{"formula": "AuPtZn", "sg": "P2/m", "xc": "r2SCAN", "Re(ε) at 633 nm": -8.3, "imaginary part of the dielectric function at 633 nm": 17}
{"formula": "scheelite-type KO4Tc", "case": "F replacing O, growth conditions most conducive to defect formation", "xc": "r²SCAN with HSE06 band edges", "E_f(q = +1, E_F = E_VBM) [eV]": -1.78, "E_f(q = 0, E_F = E_VBM) [eV]": 1.23}
{"formula": "Li(110) on top of Nb2C(01−12) (anti-CdI2 structure)", "xc": "r²SCAN+rVV10", "reversible work per unit area to separate the interface into two free surfaces [J/m2]": 2.10, "work of adhesion W_ad (at most 2γ_metal) [J/m2]": 1.10, "contact angle [°]": 0, "vertical distance across the interface [Å]": 1.63}
{"formula": "Cu2ZnSiS4(010) grown on NaI(110), coincidence cell 2", "xc": "r²SCAN+rVV10 with HSE06 band edges", "barrier height for holes going from Cu2ZnSiS4 to NaI [eV]": 0.957, "barrier height for electrons going from NaI to Cu2ZnSiS4 [eV]": -0.812}
{"formula": "GaIr2Sc", "sg": "Fm-3m", "xc": "r2SCAN", "Drude plasma energy ħΩ_p [eV]": 2.23, "Fermi velocity v_F (rms) [×10⁵ m/s]": 5.81, "resistivity–mean free path product (ρλ) [×10⁻¹⁶ Ω m²]": 63.3}
{"formula": "Ce2Na3S6Y", "sg": "C2/m", "xc": "r2SCAN", "conduction-band effective mass [m₀]": 2.70}
{"formula": "CsNaCd2Sb2", "sg": "P-3m1", "case": "+1.5% uniaxial strain along [1-100]", "xc": "r2SCAN", "cell volume per atom [Å³ per atom]": 33.0}
{"formula": "Br6Li2Sn", "sg": "P-31m", "xc": "r²SCAN+D3(BJ)", "bulk modulus B [GPa]": 15}
{"formula": "AlMoW2", "sg": "P42/mmc", "case": "Cd replacing Al, 1/8 substitution", "xc": "HSE06", "substitution energy E_sub [eV]": 2.62}
{"formula": "LiIn", "sg": "Fd-3m", "xc": "r2SCAN", "bulk modulus B [GPa]": 40, "experimental value": "bulk modulus = 39 GPa (NaTl type)"}
{"formula": "Y3Al5", "sg": "Cmcm", "xc": "r2SCAN", "Y 4d PDOS per atom integrated over occupied states": 2.2, "occupied Y 4d band centre relative to E_F [eV]": -1.68, "Al 3p PDOS per atom integrated over occupied states": 2.2, "occupied Al 3p band centre relative to E_F [eV]": -2.42}
{"formula": "BBe5LiO8Zn", "sg": "P-42m", "xc": "r2SCAN", "crystallographic density D_x [g/cm3]": 3.58, "energy relative to competing phases [meV atom⁻¹]": 63, "cohesion energy [eV/atom]": 5.83}